HSE06 + spin-orbit coupling gives n-type conduction in corundum-type Nb2Mg4O9 a Seebeck coefficient at 900 K (doping 1e+18 per cm³) of -715 μV/K, a Seebeck coefficient at 900 K (doping 1e+19 per cm³) of -517 μV/K and a Seebeck coefficient at 900 K (doping 1e+20 per cm³) of -321 μV/K.

HSE06 + spin-orbit coupling predicts that n-type conduction in MgBi2F12 (space group P-1, No. 2) has a Seebeck coefficient at 900 K (doping 1e+18 per cm³) of -632 μV/K, a Seebeck coefficient at 900 K (doping 1e+19 per cm³) of -434 μV/K, a Seebeck coefficient at 900 K (doping 1e+20 per cm³) of -241 μV/K and a Seebeck coefficient at 900 K (doping 1e+21 per cm³) of -81 μV/K.

HSE06 + spin-orbit coupling predicts that electrons in Ag2GeF6 (space group P21/c) has a Seebeck coefficient at 900 K (doping 1e+18 per cm³) of -555 μV/K, a Seebeck coefficient at 900 K (doping 1e+19 per cm³) of -358 μV/K and a Seebeck coefficient at 900 K (doping 1e+20 per cm³) of -173 μV/K.

HSE06 + spin-orbit coupling predicts that electrons in Sr2OI2 (space group Ibam) has a Seebeck coefficient at 900 K (doping 1e+18 per cm³) of -574 μV/K, a Seebeck coefficient at 900 K (doping 1e+19 per cm³) of -377 μV/K and a Seebeck coefficient at 900 K (doping 1e+20 per cm³) of -193 μV/K.